crystal & symmetry & theory & remark & result \\
\hline
Cu2MnPtS4 & Fmm2 & MACE-MPA-0 (machine-learned potential) & doubtful: it relaxed to a cell whose proportions differ from the given one's by over 8% & unit-cell volume (32 atoms) 596.7 Å³; volume per atom 18.65 Å³ \\
alpha-SnS & Pnma & rev-vdW-DF2 & - & unit-cell volume 197.2 Å³; number of formula units Z 4; volume per atom 24.65 Å³ \\
AlGaTeO$_6$ & No. 163 & DFT-HSE06 & - & unit-cell volume (Z = 2) 178.7 Å³ \\
NaKPO$_3$F & No. 11 & DFT-r2SCAN & - & unit-cell volume (Z = 2) 212.2 Å³ \\
FeSi-type RuSi & - & r2SCAN+rVV10 & - & unit-cell volume (Z = 4) 103.4 Å³ \\
rock-salt GaN & No. 225 & DFT-HSE06 & - & unit-cell volume (Z = 4) 74.56 Å³; volume per atom 9.320 Å³ \\
Ni-Ag compound NiAg$_3$ & No. 25 & DFT-PBEsol & - & unit-cell volume (4 atoms) 60.47 Å³ \\
SnHgAg$_2$S$_3$Te & No. 8 & SOGGA11-X & - & unit-cell volume 443.9 Å³; number of formula units Z 2 \\
Rb2O6IBr & R3m & DFT-PBEsol & - & unit-cell volume (hexagonal axes) 539.9 Å³; number of formula units Z 3 \\
Ba-Ca-Pt-Zn compound Ba$_2$CaPt$_4$Zn$_3$ & No. 115 & DFT-r2SCAN & - & unit-cell volume 220.9 Å³; number of atoms in the cell 10 \\
Fe$_2$BaKO$_3$N & No. 2 & DFT-r2SCAN & - & unit-cell volume 257.9 Å³; number of formula units Z 2 \\
indium gallium aluminum phosphide InGa$_2$AlP$_4$ & No. 160 & GFN1-xTB (tight binding) & - & unit-cell volume (hexagonal axes) 550.6 Å³; number of atoms in the cell 24 \\
hafnium tungsten carbide HfW$_4$C$_5$ & No. 194 & DFT-r2SCAN & - & unit-cell volume (Z = 4) 430.4 Å³ \\
W2SSe3 & P3m1 & PBE+D3(BJ) & - & unit-cell volume 115.3 Å³; number of formula units Z 1 \\
Al2BiO5 & P21/m & r2SCAN+rVV10 & - & unit-cell volume 703.4 Å³; number of formula units Z 8 \\
KI & Fm-3m & DFT-r2SCAN & - & unit-cell volume 357.1 Å³; number of formula units Z 4 \\